Computed values

crystal	space group	system	functional	remark	result
La3MnO6S3W	P6_3/m	-	r2SCAN	-	5d orbital population per W atom (occupied states) 3.0; W 5d-band center vs. VBM (occupied states) -6.10 eV; 2p orbital population per O atom (occupied states) 4.8; O 2p-band center vs. VBM (occupied states) -4.00 eV; 3p orbital population per S atom (occupied states) 4.7; S 3p-band center vs. VBM (occupied states) -2.93 eV
cubic BaO3V	-	V(2p3/2) photoemission peak	r2SCAN+U	-	binding energy below the Fermi energy 515.00 eV
CrF6Rb2	Fm-3m	-	r2SCAN+U	without LO-TO splitting	highest-frequency Γ mode without LO–TO splitting 613 1/cm
AgAlS2	P3m1	S vacancy (VS), site 1c at 2/3 1/3 0.26, in the growth that favours it most	r2SCAN with HSE06 band edges	further charges may be stable; The perfect crystal gains by a distortion that a defect or a carrier set off in another calculation, so it is probably unstable at 0 K, and these numbers are for the undistorted form	energy of defect formation with the Fermi level at the gap centre 1.58 eV
As4Pt3Sr2Zn	P-4m2	-	r2SCAN	-	ωp 3.95 eV; Fermi-surface rms average of vF 7.19 ×10⁵ m/s; ρ0λ product 23.8 ×10⁻¹⁶ Ω m²; ħω_p,min 2.26 eV; max. plasma freq. 4.57 eV; electrical resistivity times electron mean free path (ρ·λ) for transport along the best axis 18.2 ×10⁻¹⁶ Ω m²
IrAlO4	I41md	at 2.5 GPa	r2SCAN	-	R(589 nm) 27.96 %; refractive index at 589 nm 2.263; absorption index k at 589 nm 1.385; refractive index at 193 nm 2.389; absorption index k at 193 nm 0.933
Ag5Y2Zn5	Pmmm	-	r2SCAN	-	rigidity modulus 38.7 GPa; elastic modulus (E) 102 GPa; Poisson's ratio (μ) 0.32; crystallographic density Dx 7.90 g cm⁻³; bulk modulus of elasticity 94.4 GPa; universal elastic anisotropy index 0.15
S2Sn3Te	Immm	-	r2SCAN+rVV10	-	formation enthalpy -0.34 eV per atom